Within r2SCAN+rVV10, C<sub>24</sub>H<sub>24</sub>N<sub>10</sub>O<sub>8</sub>Zn [P-1, No. 2] is found to have an electron occupation of the 2p subshell per nitrogen atom of 3.1, a centre of gravity of the occupied N 2p states with respect to the top of the valence band of -4.36 eV, an electron occupation of the 1s subshell per hydrogen atom of 0.7 and a centre of gravity of the occupied H 1s states with respect to the top of the valence band of -6.02 eV. Ba<sub>4</sub>AsSBr<sub>2</sub> [P2/m, No. 10] was studied in r2SCAN+rVV10, where its electron occupation of the 3p subshell per sulfur atom equals 5.4, its centroid of the occupied S 3p PDOS (E<sub>F</sub> = 0) equals -3.99 eV, its electron occupation of the 4p subshell per bromine atom equals 5.8 and its centroid of the occupied Br 4p PDOS (E<sub>F</sub> = 0) equals -6.11 eV. TlYSnBr6 [P-31c] was studied in r2SCAN+rVV10, where its electron occupation of the 5p subshell per tin atom equals 1.4, its electron occupation of the 4p subshell per bromine atom equals 5.4 and its centre of gravity of the occupied Br 4p states with respect to the top of the valence band equals -2.38 eV. C16H18N4O2 [P-1] was studied in r2SCAN+rVV10, where its electron occupation of the 2p subshell per nitrogen atom equals 3.7 and its centre of gravity of the occupied N 2p states with respect to the top of the valence band equals -4.02 eV. Cs<sub>2</sub>AgSnCl<sub>6</sub> [I4/mmm, No. 139] was studied in r2SCAN+rVV10, where its electron occupation of the 5p subshell per cesium atom equals 6.0, its centroid of the occupied Cs 5p PDOS (E<sub>F</sub> = 0) equals -8.33 eV, its electron occupation of the 4d subshell per silver atom equals 9.8, its centroid of the occupied Ag 4d PDOS (E<sub>F</sub> = 0) equals -3.55 eV, its electron occupation of the 5s subshell per tin atom equals 1.6 and its centroid of the occupied Sn 5s PDOS (E<sub>F</sub> = 0) equals -6.33 eV. LaInAl<sub>3</sub> [Imma, No. 74] was studied in r²SCAN, where its electron occupation of the 5p subshell per indium atom equals 1.8, its centroid of the occupied In 5p PDOS (E<sub>F</sub> = 0) equals -2.82 eV, its electron occupation of the 3p subshell per aluminum atom equals 2.0 and its centroid of the occupied Al 3p PDOS (E<sub>F</sub> = 0) equals -3.37 eV. Cu<sub>4</sub>Au<sub>5</sub>Ga [P4/mmm, No. 123] was studied in r²SCAN, where its electron occupation of the 3d subshell per copper atom equals 9.8, its centroid of the occupied Cu 3d PDOS (E<sub>F</sub> = 0) equals -2.53 eV, its electron occupation of the 5d subshell per gold atom equals 9.7, its centroid of the occupied Au 5d PDOS (E<sub>F</sub> = 0) equals -4.90 eV, its electron occupation of the 4s subshell per gallium atom equals 1.3 and its centroid of the occupied Ga 4s PDOS (E<sub>F</sub> = 0) equals -6.65 eV. Li<sub>2</sub>PaSn<sub>3</sub>Se<sub>6</sub> [C2/m, No. 12] was studied in r2SCAN+rVV10, where its electron occupation of the 4p subshell per selenium atom equals 4.6 and its centre of gravity of the occupied Se 4p states with respect to the top of the valence band equals -3.41 eV.